{"formula": "SrPb(OH)2Br2", "sg": "Cm", "xc": "r2SCAN shifted to the HSE06 gap with spin–orbit coupling", "n(589 nm) nearly ⊥ ab": 1.96, "refractive index along the b axis at 589 nm": 2.02, "589 nm refractive index along an indicatrix axis inclined at 7° to a": 2.09}
{"formula": "Fr2SnO3", "sg": "Cmcm", "xc": "r2SCAN shifted to the HSE06 gap", "RI at 589 nm (along a)": 1.90, "refractive index along the b axis at 589 nm": 1.90, "refractive index nc at 589 nm": 1.92}
{"formula": "BaAlPbH", "sg": "P3m1", "xc": "r2SCAN+rVV10 shifted to the HSE06 gap", "ordinary-ray index of refraction at a wavelength of 589 nm": 5.34, "refractive index nc at 589 nm": 4.21}
{"formula": "copper magnesium chromium sulfide (Cu2MgCr4S8)", "sg": "R-3m, #166", "xc": "r2SCAN shifted to the HSE06 gap", "ordinary-ray index of refraction at a wavelength of 589 nm": 3.53, "refractive index nc at 589 nm": 3.65}
{"formula": "C8H5N4NaO4", "sg": "P-1, #2", "xc": "r2SCAN+rVV10 shifted to the HSE06 gap", "589 nm refractive index along an indicatrix axis inclined at 34° to a": 1.56, "589 nm refractive index along an indicatrix axis inclined at 52° to b": 1.96, "589 nm refractive index along an indicatrix axis inclined at 41° to b": 2.69}
{"formula": "K2IF5", "sg": "P-1, #2", "xc": "r2SCAN shifted to the HSE06 gap", "589 nm refractive index along an indicatrix axis inclined at 39° to a": 1.43, "589 nm refractive index along an indicatrix axis inclined at 51° to a": 1.64, "589 nm refractive index along an indicatrix axis inclined at 36° to b": 1.64}
{"formula": "potassium thorium sulfide (K2Th2S5)", "sg": "Cmce, #64", "xc": "r2SCAN+rVV10 shifted to the HSE06 gap", "RI at 589 nm (along a)": 2.33, "refractive index along the b axis at 589 nm": 2.65, "refractive index nc at 589 nm": 2.65}
{"formula": "Nb(AsF6)F4", "sg": "P-1, #2", "xc": "r2SCAN+rVV10 shifted to the HSE06 gap", "589 nm refractive index along an indicatrix axis inclined at 38° to b": 1.49, "589 nm refractive index along an indicatrix axis inclined at 6° to a": 1.51, "refractive index n for 589 nm light polarised at 38° to the c axis": 1.53}
{"formula": "YSbSe3", "sg": "R-3, #148", "xc": "r2SCAN+rVV10 shifted to the HSE06 gap", "ordinary-ray index of refraction at a wavelength of 589 nm": 4.24, "refractive index nc at 589 nm": 4.22}
{"formula": "potassium lead fluoride (KPb2F5)", "sg": "Cmcm, #63", "xc": "r2SCAN shifted to the HSE06 gap with spin–orbit coupling", "RI at 589 nm (along a)": 1.65, "refractive index along the b axis at 589 nm": 1.63, "refractive index nc at 589 nm": 1.64}
{"formula": "Ge2OF5", "sg": "C2/m, #12", "xc": "r2SCAN shifted to the HSE06 gap", "RI (589 nm, ⊥ bc plane)": 1.65, "refractive index along the b axis at 589 nm": 1.68, "refractive index nc at 589 nm": 1.68}
{"formula": "cadmium aluminum chloride (CdAlCl4)", "sg": "P-1, #2", "xc": "r2SCAN+rVV10 shifted to the HSE06 gap", "589 nm refractive index along an indicatrix axis inclined at 48° to a": 1.81, "589 nm refractive index along an indicatrix axis inclined at 18° to b": 1.82, "n(589 nm) nearly ⊥ ab": 1.95}
{"formula": "K2ClF6", "sg": "C2/m, #12", "xc": "r2SCAN shifted to the HSE06 gap", "refractive index n for 589 nm light polarised at 29° to the c axis": 1.70, "refractive index along the b axis at 589 nm": 1.71, "589 nm refractive index along an indicatrix axis inclined at 28° to a": 7.38}
{"formula": "C20H15N2OP", "sg": "P-1", "xc": "r2SCAN+rVV10 shifted to the HSE06 gap", "589 nm refractive index along an indicatrix axis inclined at 32° to a": 1.74, "589 nm refractive index along an indicatrix axis inclined at 29° to b": 1.84, "refractive index nc at 589 nm": 1.97}
{"formula": "lithium iridium chloride (Li2IrCl6)", "sg": "Pnnm, #58", "xc": "r2SCAN shifted to the HSE06 gap", "RI at 589 nm (along a)": 1.47, "refractive index along the b axis at 589 nm": 1.96, "refractive index nc at 589 nm": 2.07}
{"formula": "In3UCl7", "sg": "Cm", "xc": "r2SCAN+U shifted to the HSE06 gap", "n(589 nm) nearly ⊥ ab": 2.03, "589 nm refractive index along an indicatrix axis inclined at 6° to a": 2.14, "refractive index along the b axis at 589 nm": 2.17}
{"formula": "CaCu3(P2O7)2", "sg": "P2_1/c, #14", "xc": "r2SCAN shifted to the HSE06 gap", "refractive index along the b axis at 589 nm": 1.69, "RI at 589 nm (almost normal to the bc plane)": 1.74, "refractive index n for 589 nm light polarised at 3° to the c axis": 1.75}
{"formula": "CuSeF6", "sg": "P-1", "xc": "r2SCAN shifted to the HSE06 gap", "index of refraction at 589 nm for polarization perpendicular to the ac-plane": 1.72, "589 nm refractive index along an indicatrix axis inclined at 7° to a": 1.91, "refractive index n for 589 nm light polarised at 8° to the c axis": 1.93}
{"formula": "calcium manganese oxide (CaMn4O6)", "sg": "P2_1, #4", "xc": "r2SCAN+U shifted to the HSE06 gap", "589 nm refractive index along an indicatrix axis inclined at 43° to a": 2.09, "refractive index along the b axis at 589 nm": 2.47, "refractive index n for 589 nm light polarised at 31° to the c axis": 3.09}
{"formula": "calcium mercury bromide (Ca4HgBr8)", "sg": "C2/m, #12", "xc": "r2SCAN+rVV10 shifted to the HSE06 gap", "589 nm refractive index along an indicatrix axis inclined at 25° to a": 1.84, "refractive index n for 589 nm light polarised at 14° to the c axis": 1.84, "refractive index along the b axis at 589 nm": 1.86}
{"formula": "Li2PHSe4", "sg": "Pmn2_1, #31", "xc": "r2SCAN shifted to the HSE06 gap", "RI at 589 nm (along a)": 2.30, "refractive index along the b axis at 589 nm": 2.30, "refractive index nc at 589 nm": 2.31}
{"formula": "copper gallium aluminum selenide (Cu3GaAl2Se6)", "sg": "C2, #5", "xc": "r2SCAN shifted to the HSE06 gap", "refractive index along the b axis at 589 nm": 2.92, "n(589 nm) nearly ⊥ ab": 2.97, "589 nm refractive index along an indicatrix axis inclined at 3° to a": 2.98}
{"formula": "C8H14CdCl2N6O2", "sg": "P-1", "xc": "r2SCAN+rVV10 shifted to the HSE06 gap", "refractive index n for 589 nm light polarised at 44° to the c axis": 1.66, "589 nm refractive index along an indicatrix axis inclined at 30° to b": 1.67, "RI at 589 nm (along a)": 1.82}
{"formula": "K3Fe(PO4)2", "sg": "P-3m1, #164", "xc": "r2SCAN+U shifted to the HSE06 gap", "ordinary-ray index of refraction at a wavelength of 589 nm": 1.76, "refractive index nc at 589 nm": 1.75}
{"formula": "SrInAlF6", "sg": "P312", "xc": "r2SCAN shifted to the HSE06 gap", "ordinary-ray index of refraction at a wavelength of 589 nm": 1.58, "refractive index nc at 589 nm": 1.55}
{"formula": "Ru2O2F3", "sg": "C2/c, #15", "xc": "r2SCAN shifted to the HSE06 gap", "refractive index n for 589 nm light polarised at 34° to the c axis": 2.78, "refractive index along the b axis at 589 nm": 2.77, "589 nm refractive index along an indicatrix axis inclined at 50° to a": 3.08}
{"formula": "calcium silver chloride (Ca5AgCl12)", "sg": "C2/m, #12", "xc": "r2SCAN+rVV10 shifted to the HSE06 gap", "refractive index n for 589 nm light polarised at 32° to the c axis": 1.71, "589 nm refractive index along an indicatrix axis inclined at 45° to a": 1.89, "refractive index along the b axis at 589 nm": 2.07}
{"formula": "RbTlSnBr4", "sg": "I4mm", "xc": "r2SCAN+rVV10 shifted to the HSE06 gap", "ordinary-ray index of refraction at a wavelength of 589 nm": 2.31, "refractive index nc at 589 nm": 2.25}
{"formula": "GaSeCl", "sg": "Pmn2_1, #31", "xc": "r2SCAN+rVV10 shifted to the HSE06 gap", "RI at 589 nm (along a)": 2.33, "refractive index along the b axis at 589 nm": 2.20, "refractive index nc at 589 nm": 2.27}
{"formula": "Cu2MgSnSe4", "sg": "I-4", "xc": "r2SCAN shifted to the HSE06 gap", "ordinary-ray index of refraction at a wavelength of 589 nm": 3.18, "refractive index nc at 589 nm": 3.29}
{"formula": "C24H14F12N4O8Rh2", "sg": "P-1, #2", "xc": "r2SCAN+rVV10 shifted to the HSE06 gap", "refractive index n for 589 nm light polarised at 34° to the c axis": 0.00, "589 nm refractive index along an indicatrix axis inclined at 37° to b": 1.56, "589 nm refractive index along an indicatrix axis inclined at 40° to a": 1.90}
{"formula": "wurtzite BeTe", "sg": "P63mc", "xc": "r2SCAN shifted to the HSE06 gap with spin–orbit coupling", "ordinary-ray index of refraction at a wavelength of 589 nm": 2.74, "refractive index nc at 589 nm": 2.78, "experimental value": "BeTe (F-43m): refractive index = 2.65 (at 589 nm)"}